Simulation summary

Crystal	Symmetry	Method	Remark	Result
Ni2TaAl	Fm-3m	revTPSS	-	magnetic moment 0.00 μB/formula unit
TiVFe2	P4/mmm	r2SCAN	doubtful; another spin order may be lower	total spin moment 0.92 μB/formula unit
tetragonal KSmSe$_{4}$	P4/nbm	PBE	4f moments left out	magnetic moment 0.00 μB per formula unit
triclinic Ni$_{3}$(AsO$_{4}$)$_{2}$	P$\bar{1}$	r²SCAN+U	-	magnetic moment 0.00 μB/formula unit
trigonal GaB	P$\bar{3}$	r2SCAN	-	total magnetic moment 0.00 μB per formula unit
orthorhombic Fe$_{2}$PtPd$_{3}$Ni$_{6}$	Pmm2	SCAN	another spin order may be lower	magnetic moment 12.13 μB per formula unit
orthorhombic BeHI	Pna2$_{1}$	r2SCAN	-	magnetic moment 0.00 μB/formula unit
CsCl-type GdRh	-	RPBE	-	total spin moment per formula unit 7.0 μB
tetragonal PuGa	I4/mmm	PBEsol+SOC	another spin order may be lower	net magnetic moment 4.97 μB per formula unit
ZrV(PO4)2	C2/m	r²SCAN+U	-	total spin moment per formula unit 0.00 μB
hexagonal Rb$_{2}$OsO$_{3}$	P6$_{3}$/m	r2SCAN	-	net moment per formula unit 0.00 μB
monoclinic Fe$_{2}$P$_{2}$O$_{7}$	P2$_{1}$/c	HSE06	other calculations of this phase find no net moment	magnetic moment per formula unit 8.00 μB
monoclinic Ni$_{5}$Ge	P2/m	rev-vdW-DF2	doubtful; another spin order may be lower	magnetic moment 0.92 μB per formula unit
CsCl-type CaTl	Pm$\bar{3}$m	r2SCAN	-	total magnetization per formula unit 0.00 μ_B
orthorhombic VCoGa$_{2}$	Pnma	r2SCAN	-	net magnetic moment 0.00 μB per formula unit
cubic ZrNH	F$\bar{4}$3m	r2SCAN	-	total magnetic moment 0.00 μB per formula unit